Computed values

Si: silicon with 1 N and 2 S added, and 4 Si removed, in charge state +1, structure db3e66; PBEsol; energy from the start -1.39 eV
SiC: 4H-SiC with 2 N added and 3 C removed, in charge state +2, structure c98c02; PBEsol; energy from the start -0.05 eV
HfO2: the (−111) surface of monoclinic HfO2 with 1 N and 3 H added, and 2 O removed, structure 6de324; PBEsol; energy from the start -1.69 eV
Al2O3: the α-Al2O3(0001) surface with 1 F, 1 O and 1 H added, structure 84c688; PBEsol; energy from the start -1.28 eV
GaN: GaN with 1 O and 3 H added, and 1 Ga and 1 N removed, in charge state +1, structure 6a06c5; PBEsol; energy from the start -3.19 eV